Calculated properties

Formula; Space group; Theory; Remark; Result
cubic ordered In0.25Ga0.75Sb; P-43m, no. 215; r²SCAN + SOC; The undoped crystal's own electrons and holes change the coefficient by 10 μV/K or more up to 10¹⁹ per cm³ at 300 K, up to 10¹⁹ at 600 K and up to 10¹⁹ at 900 K, and the second set's often at heavier doping and lower temperature too. Those values, of which some even have their sign reversed, hang on the gap, and on giving electrons and holes the same relaxation time. r2SCAN can close a real gap; "undoped conductivity over relaxation time (300 K) 0.31 ×10¹⁸ per Ω m s; undoped conductivity over relaxation time (600 K) 0.81 ×10¹⁸ per Ω m s; undoped conductivity over relaxation time (900 K) 1.9 ×10¹⁸ per Ω m s"
cubic N2Zn3; -; r²SCAN + SOC; The undoped crystal's own electrons and holes change the coefficient by 10 μV/K or more up to 10¹⁹ per cm³ at 300 K, up to 10²⁰ at 600 K and up to 10²⁰ at 900 K, and the second set's often at heavier doping and lower temperature too. Those values, of which some even have their sign reversed, hang on the gap, and on giving electrons and holes the same relaxation time. r2SCAN usually makes a gap too narrow. HSE06 gives these bands a gap of 0.93 eV; "undoped conductivity over relaxation time (300 K) 0.20 ×10¹⁸ per Ω m s; undoped conductivity over relaxation time (600 K) 1.1 ×10¹⁸ per Ω m s; undoped conductivity over relaxation time (900 K) 2.4 ×10¹⁸ per Ω m s"
rhombohedral Au3Rb3Sb2; R-3m, no. 166; r²SCAN + SOC; The undoped crystal's own electrons and holes change the coefficient by 10 μV/K or more up to 10¹⁸ per cm³ at 900 K, and the second set's often at heavier doping and lower temperature too. Those values hang on the gap, and on giving electrons and holes the same relaxation time. r2SCAN usually makes a gap too narrow. HSE06 gives these bands a gap of 1.46 eV; "undoped conductivity over relaxation time (a, 900 K) 0.0082 ×10¹⁸ per Ω m s; undoped conductivity over relaxation time (c, 900 K) 0.0041 ×10¹⁸ per Ω m s"
orthorhombic C2PrRh; Amm2, no. 38; r²SCAN + SOC; The undoped crystal's own electrons and holes change the coefficient by 10 μV/K or more up to 10²¹ per cm³ at 300 K, up to 10²¹ at 600 K and up to 10²¹ at 900 K, and the second set's often at heavier doping and lower temperature too. Those values, of which some even have their sign reversed, hang on the overlap, and on giving electrons and holes the same relaxation time. r2SCAN can close a real gap; "undoped conductivity over relaxation time (c, 300 K) 86 ×10¹⁸ per Ω m s; undoped conductivity over relaxation time (c, 600 K) 87 ×10¹⁸ per Ω m s; undoped conductivity over relaxation time (c, 900 K) 90 ×10¹⁸ per Ω m s"
SbAs3Se6; P21/m; r²SCAN + SOC; The undoped crystal's own electrons and holes change the coefficient by 10 μV/K or more up to 10¹⁸ per cm³ at 600 K and up to 10¹⁹ at 900 K, and the second set's often at heavier doping and lower temperature too. Those values, of which some even have their sign reversed, hang on the gap, and on giving electrons and holes the same relaxation time. r2SCAN usually makes a gap too narrow. HSE06 gives these bands a gap of 0.91 eV; "undoped conductivity over relaxation time (best conducting, 300 K) 3.9e-05 ×10¹⁸ per Ω m s; undoped conductivity over relaxation time (best conducting, 600 K) 0.044 ×10¹⁸ per Ω m s; undoped conductivity over relaxation time (best conducting, 900 K) 0.54 ×10¹⁸ per Ω m s; undoped conductivity over relaxation time (second, 300 K) 1.5e-05 ×10¹⁸ per Ω m s; undoped conductivity over relaxation time (second, 600 K) 0.014 ×10¹⁸ per Ω m s; undoped conductivity over relaxation time (second, 900 K) 0.15 ×10¹⁸ per Ω m s"
Ba3CaGe2; Ibam; HSE06 + SOC; -; "undoped conductivity over relaxation time (c, 300 K) 0.0024 ×10¹⁸ per Ω m s; undoped conductivity over relaxation time (c, 600 K) 0.15 ×10¹⁸ per Ω m s; undoped conductivity over relaxation time (c, 900 K) 0.78 ×10¹⁸ per Ω m s"
monoclinic As3Cd2SbSn2; C2, no. 5; r²SCAN + SOC; The undoped crystal's own electrons and holes change the coefficient by 10 μV/K or more up to 10¹⁹ per cm³ at 300 K, up to 10¹⁹ at 600 K and up to 10²⁰ at 900 K, and the second set's often at heavier doping and lower temperature too. Those values, of which some even have their sign reversed, hang on the gap, and on giving electrons and holes the same relaxation time. r2SCAN usually makes a gap too narrow. HSE06 gives these bands a gap of 0.11 eV; "undoped conductivity over relaxation time (best conducting, 300 K) 0.55 ×10¹⁸ per Ω m s; undoped conductivity over relaxation time (best conducting, 600 K) 1.5 ×10¹⁸ per Ω m s; undoped conductivity over relaxation time (best conducting, 900 K) 2.7 ×10¹⁸ per Ω m s; undoped conductivity over relaxation time (second, 300 K) 0.35 ×10¹⁸ per Ω m s; undoped conductivity over relaxation time (second, 600 K) 1.1 ×10¹⁸ per Ω m s; undoped conductivity over relaxation time (second, 900 K) 2.1 ×10¹⁸ per Ω m s"
tetragonal Cd2Hg2MgTe5; I-4m2, no. 119; r²SCAN + SOC; The undoped crystal's own electrons and holes change the coefficient by 10 μV/K or more up to 10¹⁸ per cm³ at 600 K and up to 10¹⁹ at 900 K, and the second set's often at heavier doping and lower temperature too. Those values, of which some even have their sign reversed, hang on the gap, and on giving electrons and holes the same relaxation time. r2SCAN usually makes a gap too narrow. HSE06 gives these bands a gap of 0.77 eV; "undoped conductivity over relaxation time (300 K) 0.00013 ×10¹⁸ per Ω m s; undoped conductivity over relaxation time (600 K) 0.033 ×10¹⁸ per Ω m s; undoped conductivity over relaxation time (900 K) 0.25 ×10¹⁸ per Ω m s"
orthorhombic GePtZr; Pnma, no. 62; HSE06 + SOC; -; "undoped conductivity over relaxation time (300 K) 18 ×10¹⁸ per Ω m s; undoped conductivity over relaxation time (600 K) 21 ×10¹⁸ per Ω m s; undoped conductivity over relaxation time (900 K) 27 ×10¹⁸ per Ω m s"
orthorhombic Ge3LiSr2; Fmmm, no. 69; r²SCAN + SOC; The undoped crystal's own electrons and holes change the coefficient by 10 μV/K or more up to 10²⁰ per cm³ at 300 K, up to 10²¹ at 600 K and up to 10²¹ at 900 K, and the second set's often at heavier doping and lower temperature too. Those values, of which some even have their sign reversed, hang on the overlap, and on giving electrons and holes the same relaxation time. r2SCAN can close a real gap. HSE06 gives these bands no gap; "undoped conductivity over relaxation time (c, 300 K) 26 ×10¹⁸ per Ω m s; undoped conductivity over relaxation time (c, 600 K) 26 ×10¹⁸ per Ω m s; undoped conductivity over relaxation time (c, 900 K) 27 ×10¹⁸ per Ω m s"
proustite (Ag3AsS3); -; HSE06 + SOC; -; undoped conductivity over relaxation time (900 K) 5.2e-05 ×10¹⁸ per Ω m s
monoclinic Cu2SSeTeZr; C2/m, no. 12; r²SCAN + SOC; The undoped crystal's own electrons and holes change the coefficient by 10 μV/K or more up to 10¹⁹ per cm³ at 600 K and up to 10¹⁹ at 900 K, and the second set's often at heavier doping and lower temperature too. Those values hang on the gap, and on giving electrons and holes the same relaxation time. r2SCAN usually makes a gap too narrow. HSE06 gives these bands a gap of 0.70 eV; "undoped conductivity over relaxation time (third, 300 K) 0.0022 ×10¹⁸ per Ω m s; undoped conductivity over relaxation time (third, 600 K) 0.088 ×10¹⁸ per Ω m s; undoped conductivity over relaxation time (third, 900 K) 0.35 ×10¹⁸ per Ω m s"
tetragonal Ba4CuO12W2Y; P4/mmm, no. 123; HSE06 + SOC; -; "undoped conductivity over relaxation time (a, 900 K) 0.0049 ×10¹⁸ per Ω m s; undoped conductivity over relaxation time (c, 900 K) 0.00060 ×10¹⁸ per Ω m s"
monoclinic In2MgSe2Te2; C2, no. 5; r²SCAN + SOC; -; undoped conductivity over relaxation time (900 K) 0.00059 ×10¹⁸ per Ω m s
tetragonal Cd2OS; I-42d, no. 122; r²SCAN + SOC; The undoped crystal's own electrons and holes change the coefficient by 10 μV/K or more up to 10¹⁸ per cm³ at 600 K and up to 10¹⁹ at 900 K, and the second set's often at heavier doping and lower temperature too. Those values, of which some even have their sign reversed, hang on the gap, and on giving electrons and holes the same relaxation time. r2SCAN usually makes a gap too narrow. HSE06 gives these bands a gap of 1.33 eV; "undoped conductivity over relaxation time (600 K) 0.0094 ×10¹⁸ per Ω m s; undoped conductivity over relaxation time (900 K) 0.15 ×10¹⁸ per Ω m s"
tetragonal AgCu2PSe4; I-42m, no. 121; r²SCAN + SOC; The undoped crystal's own electrons and holes change the coefficient by 10 μV/K or more up to 10¹⁸ per cm³ at 600 K and up to 10¹⁹ at 900 K, and the second set's often at heavier doping and lower temperature too. Those values, of which some even have their sign reversed, hang on the gap, and on giving electrons and holes the same relaxation time. r2SCAN usually makes a gap too narrow. HSE06 gives these bands a gap of 1.22 eV; "undoped conductivity over relaxation time (a, 300 K) 5e-05 ×10¹⁸ per Ω m s; undoped conductivity over relaxation time (a, 600 K) 0.025 ×10¹⁸ per Ω m s; undoped conductivity over relaxation time (a, 900 K) 0.26 ×10¹⁸ per Ω m s; undoped conductivity over relaxation time (c, 300 K) 6.6e-05 ×10¹⁸ per Ω m s; undoped conductivity over relaxation time (c, 600 K) 0.030 ×10¹⁸ per Ω m s; undoped conductivity over relaxation time (c, 900 K) 0.27 ×10¹⁸ per Ω m s"
PdP2; C2/c; r²SCAN + SOC; The undoped crystal's own electrons and holes change the coefficient by 10 μV/K or more up to 10¹⁸ per cm³ at 600 K and up to 10¹⁹ at 900 K, and the second set's often at heavier doping and lower temperature too. Those values, of which some even have their sign reversed, hang on the gap, and on giving electrons and holes the same relaxation time. r2SCAN usually makes a gap too narrow. HSE06 gives these bands a gap of 0.99 eV; "undoped conductivity over relaxation time (300 K) 0.00013 ×10¹⁸ per Ω m s; undoped conductivity over relaxation time (600 K) 0.075 ×10¹⁸ per Ω m s; undoped conductivity over relaxation time (900 K) 0.83 ×10¹⁸ per Ω m s"
ullmannite-type IrSbSe; -; r²SCAN + SOC; -; undoped conductivity over relaxation time (900 K) 0.0043 ×10¹⁸ per Ω m s
monoclinic CuSScSe; C2/m, no. 12; r²SCAN + SOC; The undoped crystal's own electrons and holes change the coefficient by 10 μV/K or more up to 10¹⁸ per cm³ at 900 K, and the second set's often at heavier doping and lower temperature too. Those values hang on the gap, and on giving electrons and holes the same relaxation time. r2SCAN usually makes a gap too narrow. HSE06 gives these bands a gap of 1.63 eV; "undoped conductivity over relaxation time (best conducting, 600 K) 0.00083 ×10¹⁸ per Ω m s; undoped conductivity over relaxation time (best conducting, 900 K) 0.032 ×10¹⁸ per Ω m s; undoped conductivity over relaxation time (second, 600 K) 0.00066 ×10¹⁸ per Ω m s; undoped conductivity over relaxation time (second, 900 K) 0.028 ×10¹⁸ per Ω m s; undoped conductivity over relaxation time (third, 600 K) 0.00032 ×10¹⁸ per Ω m s; undoped conductivity over relaxation time (third, 900 K) 0.016 ×10¹⁸ per Ω m s"
tetragonal ordered AlSb0.5As0.5; P-4m2, no. 115; r²SCAN + SOC; The undoped crystal's own electrons and holes change the coefficient by 10 μV/K or more up to 10¹⁸ per cm³ at 900 K, and the second set's often at heavier doping and lower temperature too. Those values hang on the gap, and on giving electrons and holes the same relaxation time. r2SCAN usually makes a gap too narrow. HSE06 gives these bands a gap of 1.14 eV; "undoped conductivity over relaxation time (a, 600 K) 0.00040 ×10¹⁸ per Ω m s; undoped conductivity over relaxation time (a, 900 K) 0.016 ×10¹⁸ per Ω m s; undoped conductivity over relaxation time (c, 600 K) 0.00029 ×10¹⁸ per Ω m s; undoped conductivity over relaxation time (c, 900 K) 0.012 ×10¹⁸ per Ω m s"
monoclinic AgAsF6Se3; C2/m, no. 12; r²SCAN + SOC; -; "undoped conductivity over relaxation time (best conducting, 900 K) 7.6e-05 ×10¹⁸ per Ω m s; undoped conductivity over relaxation time (second, 900 K) 4.1e-05 ×10¹⁸ per Ω m s; undoped conductivity over relaxation time (third, 900 K) 4e-05 ×10¹⁸ per Ω m s"
orthorhombic CaN2Ti; Pmmn, no. 59; r²SCAN + SOC; The undoped crystal's own electrons and holes change the coefficient by 10 μV/K or more up to 10¹⁸ per cm³ at 900 K, and the second set's often at heavier doping and lower temperature too. Those values hang on the gap, and on giving electrons and holes the same relaxation time. r2SCAN usually makes a gap too narrow. HSE06 gives these bands a gap of 1.84 eV; "undoped conductivity over relaxation time (a, 600 K) 0.00028 ×10¹⁸ per Ω m s; undoped conductivity over relaxation time (a, 900 K) 0.017 ×10¹⁸ per Ω m s; undoped conductivity over relaxation time (b, 600 K) 0.00023 ×10¹⁸ per Ω m s; undoped conductivity over relaxation time (b, 900 K) 0.014 ×10¹⁸ per Ω m s; undoped conductivity over relaxation time (c, 600 K) 2.2e-05 ×10¹⁸ per Ω m s; undoped conductivity over relaxation time (c, 900 K) 0.0011 ×10¹⁸ per Ω m s"
monoclinic Li2NiO3; C2/m, no. 12; r²SCAN+U + SOC; -; undoped conductivity over relaxation time (900 K) 0.00052 ×10¹⁸ per Ω m s
orthorhombic SiSr2; Pnma, no. 62; r²SCAN + SOC; The undoped crystal's own electrons and holes change the coefficient by 10 μV/K or more up to 10¹⁸ per cm³ at 600 K and up to 10¹⁹ at 900 K, and the second set's often at heavier doping and lower temperature too. Those values, of which some even have their sign reversed, hang on the gap, and on giving electrons and holes the same relaxation time. r2SCAN usually makes a gap too narrow; "undoped conductivity over relaxation time (a, 600 K) 0.0091 ×10¹⁸ per Ω m s; undoped conductivity over relaxation time (a, 900 K) 0.13 ×10¹⁸ per Ω m s; undoped conductivity over relaxation time (b, 600 K) 0.027 ×10¹⁸ per Ω m s; undoped conductivity over relaxation time (b, 900 K) 0.36 ×10¹⁸ per Ω m s; undoped conductivity over relaxation time (c, 600 K) 0.0066 ×10¹⁸ per Ω m s; undoped conductivity over relaxation time (c, 900 K) 0.11 ×10¹⁸ per Ω m s"
monoclinic Ag2GeHgSe3Te; Cm, no. 8; r²SCAN + SOC; The undoped crystal's own electrons and holes change the coefficient by 10 μV/K or more up to 10¹⁹ per cm³ at 300 K, up to 10²⁰ at 600 K and up to 10²⁰ at 900 K, and the second set's often at heavier doping and lower temperature too. Those values, of which some even have their sign reversed, hang on the gap, and on giving electrons and holes the same relaxation time. r2SCAN usually makes a gap too narrow. HSE06 gives these bands a gap of 0.35 eV; "undoped conductivity over relaxation time (300 K) 0.59 ×10¹⁸ per Ω m s; undoped conductivity over relaxation time (600 K) 1.8 ×10¹⁸ per Ω m s; undoped conductivity over relaxation time (900 K) 3.6 ×10¹⁸ per Ω m s"
rhombohedral ordered ZnSe0.75S0.25; R3m, no. 160; r²SCAN + SOC; -; "undoped conductivity over relaxation time (a, 900 K) 5.8e-05 ×10¹⁸ per Ω m s; undoped conductivity over relaxation time (c, 900 K) 4.9e-05 ×10¹⁸ per Ω m s"
Cu3SbS4; Pmn21; r²SCAN + SOC; The undoped crystal's own electrons and holes change the coefficient by 10 μV/K or more up to 10²⁰ per cm³ at 300 K, up to 10²⁰ at 600 K and up to 10²¹ at 900 K, and the second set's often at heavier doping and lower temperature too. Those values, of which some even have their sign reversed, hang on the gap, and on giving electrons and holes the same relaxation time. r2SCAN usually makes a gap too narrow. HSE06 gives these bands a gap of 0.49 eV; "undoped conductivity over relaxation time (c, 300 K) 0.84 ×10¹⁸ per Ω m s; undoped conductivity over relaxation time (c, 600 K) 3.3 ×10¹⁸ per Ω m s; undoped conductivity over relaxation time (c, 900 K) 7.4 ×10¹⁸ per Ω m s"
triclinic C5H5N2NaO4; P-1, no. 2; r²SCAN + SOC; -; undoped conductivity over relaxation time (900 K) 3.4e-05 ×10¹⁸ per Ω m s
orthorhombic S3Ti; Cmcm, no. 63; r²SCAN + SOC; The undoped crystal's own electrons and holes change the coefficient by 10 μV/K or more up to 10¹⁹ per cm³ at 600 K and up to 10¹⁹ at 900 K, and the second set's often at heavier doping and lower temperature too. Those values hang on the gap, and on giving electrons and holes the same relaxation time. r2SCAN usually makes a gap too narrow. HSE06 gives these bands a gap of 1.00 eV; "undoped conductivity over relaxation time (300 K) 0.00063 ×10¹⁸ per Ω m s; undoped conductivity over relaxation time (600 K) 0.093 ×10¹⁸ per Ω m s; undoped conductivity over relaxation time (900 K) 0.63 ×10¹⁸ per Ω m s"
anti-Ruddlesden-Popper Ca4OSb2; I4/mmm, no. 139; r²SCAN + SOC; -; "undoped conductivity over relaxation time (a, 600 K) 0.00013 ×10¹⁸ per Ω m s; undoped conductivity over relaxation time (a, 900 K) 0.0078 ×10¹⁸ per Ω m s; undoped conductivity over relaxation time (c, 600 K) 5e-05 ×10¹⁸ per Ω m s; undoped conductivity over relaxation time (c, 900 K) 0.0029 ×10¹⁸ per Ω m s"
tetragonal CuInMg2S4; I-42m, no. 121; r²SCAN + SOC; -; "undoped conductivity over relaxation time (a, 900 K) 0.0015 ×10¹⁸ per Ω m s; undoped conductivity over relaxation time (c, 900 K) 0.0012 ×10¹⁸ per Ω m s"
stannite Ag2CdS4Sn; -; HSE06 + SOC; -; undoped conductivity over relaxation time (900 K) 0.0019 ×10¹⁸ per Ω m s